First-principles data

SnAlAuTe4 (space group P2/m) was studied in Boltzmann equation in r²SCAN+rVV10 (remark: without scattering by electrons; metallic, and in good metals electrons carry most of the heat; the lattice part leaves out scattering by electrons, so may be too high), where its ratio of κ_L in the most conductive direction to that in the least conductive at 300 K (Boltzmann transport, r²SCAN) equals 3.08, its lattice contribution to the thermal conductivity along the least conducting axis at 300 K, calculated by solving the BTE with the r²SCAN functional equals 0.61 W/mK and its average lattice thermal conductivity at 300 K from the Boltzmann transport equation with r2SCAN equals 1.07 W/mK.
Within Boltzmann equation in r²SCAN, GaSc2Te (space group Cmcm) (remark: without scattering by electrons; metallic, and in good metals electrons carry most of the heat; the lattice part leaves out scattering by electrons, so may be too high) is found to have a ratio of κ_L in the most conductive direction to that in the least conductive at 300 K (Boltzmann transport, r²SCAN) of 3.25, a r2SCAN phonon thermal conductivity κ_ph in the direction of poorest heat conduction at 300 K of 3.02 W/mK and an average lattice thermal conductivity at 300 K from the Boltzmann transport equation with r2SCAN of 7.41 W/mK.
Within Boltzmann equation in r²SCAN, Cu2MgCr4S8 (space group R-3m) (remark: without scattering by spins) is found to have a ratio of κ_L in the most conductive direction to that in the least conductive at 300 K (Boltzmann transport, r²SCAN) of 1.07, a lattice contribution to the thermal conductivity along the least conducting axis at 300 K, calculated by solving the BTE with the r²SCAN functional of 2.64 W/mK and a Tr(κ_L)/3 (r2SCAN, T = 300 K) of 2.7 W/mK.
Sc7Ru2Te2 (space group Imm2) was studied in Boltzmann equation in r²SCAN (remark: without scattering by electrons or spins; metallic, and in good metals electrons carry most of the heat; the lattice part leaves out scattering by electrons, so may be too high), where its ratio of κ_L in the most conductive direction to that in the least conductive at 300 K (Boltzmann transport, r²SCAN) equals 1.31, its lattice contribution to the thermal conductivity along the least conducting axis at 300 K, calculated by solving the BTE with the r²SCAN functional equals 1.66 W/mK, its average lattice thermal conductivity at 300 K from the Boltzmann transport equation with r2SCAN equals 1.88 W/mK and its isotropically averaged lattice contribution to the thermal conductivity for a crystallite size of 20 nm at 300 K (DFT, r2SCAN) equals 0.946 W/mK.